Calculated properties

HfRuAl2 in I-4m2 | PET-MAD-S 1.6 (machine-learned potential) | unit cell volume (Z = 2): 125.8 Å³
Na2Hg2GeSn in P-6m2 | DFT (LDA) | conventional cell volume (6 atoms): 129.9 Å³ | volume per atom: 21.65 Å³
Mo2Co5Rh in Amm2 | PET-OMat-S (machine-learned potential) | unit cell volume (Z = 2): 192.1 Å³
CuBiTe3 in Cmc2_1 | DFT-PBEsol | unit cell volume: 626.1 Å³ | number of atoms in the cell: 20
CsSbSe2 in R3m | PET-OMat-S (machine-learned potential) | unit cell volume (hexagonal axes, 12 atoms): 404.2 Å³
Sc4Tl3InSe8 in R-3m | r2SCANh+SOC | conventional cell volume (hexagonal axes): 1244 Å³ | number of formula units Z: 3
epsilon-Ag3Sn | DFT-PBE | unit-cell volume (Z = 2): 155.4 Å³
Rh2CoAl4 in P4/mmm | DFT-PBEsol | cell volume V: 97.99 Å³ | number of atoms in the cell: 7
MgSiO3 in R3c | MACE-MPA-0 (machine-learned potential) | volume of the conventional unit cell (hexagonal axes): 259.5 Å³ | number of atoms in the cell: 30 | volume per atom: 8.652 Å³
AlGa3N2As2 in R3m | DFT (LDA) | cell volume (hexagonal axes, 24 atoms): 392.7 Å³ | volume per atom: 16.36 Å³
Sr2PdGa in R3m | r2SCAN+rVV10 | cell volume (hexagonal axes, Z = 3): 399.5 Å³
Al3P2As in Cm | PET-OMat-S (machine-learned potential) | unit cell volume: 521.1 Å³ | number of formula units Z: 4 | volume per atom: 21.71 Å³
MnFe2In in Fm-3m | MS-B86bl (remark: not the ground state) | cell volume (Z = 4): 224.5 Å³
RhTe2 in Pnnm | vdW-DF-cx | volume of the conventional unit cell (Z = 2): 142.1 Å³ | volume per atom: 23.68 Å³
Sn2Ge5C in Pm | DFT-PBEsol | unit cell volume (8 atoms): 178.9 Å³
LiCu3O4 in P2/m | DFT (r2SCAN) | volume of the unit cell (8 atoms): 81.20 Å³ | volume per atom: 10.15 Å³
In10N2AsP5Sb2 in Pm | DFT-PBEsol | conventional cell volume (20 atoms): 503.3 Å³
LuGe3 in Cmcm | DFT (LDA) | unit-cell volume: 295.0 Å³ | number of formula units Z: 4
W2Fe6SiGe3 in I4mm | DFT (r2SCAN) | volume of the unit cell: 281.6 Å³ | number of formula units Z: 2
LiFeVO4 in P4_322 | r2SCAN+U | unit cell volume: 282.0 Å³ | number of formula units Z: 4 | volume per atom: 10.07 Å³
MgTiRhTl in F-43m | optB88-vdW | volume of the conventional unit cell (Z = 4): 279.7 Å³
LaPS4 in I4_1/acd | DFT (r2SCAN) | conventional cell volume: 2421 Å³ | number of formula units Z: 16
K2AgInCl6 in Fm-3m | DFT-PBE | unit cell volume (40 atoms): 1156 Å³
MnSnO3 in R32 | SevenNet-l3i5 (machine-learned potential) (remark: not the ground state) | unit cell volume (hexagonal axes): 376.2 Å³ | number of atoms in the cell: 30
K2SnI6 in P2_1/c | DFT (r2SCAN) | conventional cell volume: 767.6 Å³ | number of formula units Z: 2
CoCu in R-3m | SevenNet-0 (machine-learned potential) | unit-cell volume (hexagonal axes): 68.55 Å³ | number of atoms in the cell: 6 | volume per atom: 11.43 Å³
Ti3InB4 in P-6m2 | BEEF-vdW | unit cell volume: 90.72 Å³ | number of formula units Z: 1
CsHgAl2Cl8 in R-3 | r2SCAN+rVV10 | unit cell volume (hexagonal axes): 1031 Å³ | number of formula units Z: 3
Ga4Se5S in Cm | r2SCAN+D3(BJ) | volume of the unit cell: 454.6 Å³ | number of formula units Z: 2
In4GaSn5 in Cmmm | DFT (r2SCAN) | unit cell volume: 520.2 Å³ | number of formula units Z: 2
NaCdSb in P63/mmc | DFT-PBEsol | unit cell volume: 163.4 Å³ | number of atoms in the cell: 6
KO3Br in R3m | DFT (r2SCAN) | unit cell volume (hexagonal axes): 251.7 Å³ | number of formula units Z: 3